LuNi2Sb (space group #194) by r2SCAN meta-GGA -> DOS near EF (about ±0.4 eV) 0.566 states/eV per atom